Calculated properties

Crystal; Space group; Method; Mean polar LO phonon energy [meV]
InSiS3; P-31m; r2SCAN+rVV10 and r2SCAN; 32
Dy3CuSnS7; P6_3; DFT (r2SCAN); 32
Ba2IrTaO6; Fm-3m; DFT (r2SCAN); 63
Ba2ZnAsN; P2_1/m; r2SCAN+rVV10 and r2SCAN; 31
AlSb; -; r2SCAN+rVV10 and r2SCAN; 42
NiSi3P4; I-42m; DFT (r2SCAN); 37
α-ZnCl2; -; r2SCAN+rVV10 and r2SCAN; 27
Ca4BiAsO; I4mm; DFT (r2SCAN); 31
MgTiIrAl; F-43m; DFT (r2SCAN); 30
Ba2SrAl2As4; C2/m; r2SCAN+rVV10 and r2SCAN; 22
Zn2VN3; Cmc2_1; DFT (r2SCAN); 78
ordered In0.5Ga0.5Te0.5Se0.5; P3m1; r2SCAN+rVV10 and r2SCAN; 24
Ba2ZnSe3; Pnma; r2SCAN+rVV10 and r2SCAN; 22
CaSc2O4; Fd-3m; DFT (r2SCAN); 77
CaLaAgTe3; P2_1/m; r2SCAN+rVV10 and r2SCAN; 21
Mg3CdS4; P-43m; DFT (r2SCAN); 46
Cu4HfSe4; I-42m; DFT (r2SCAN); 24
AgAlSiTe4; I-4; r2SCAN+rVV10 and r2SCAN; 29
MgSe2O5; Pbcn; DFT (r2SCAN); 61
SrAsS3; P2_1/c; r2SCAN+rVV10 and r2SCAN; 26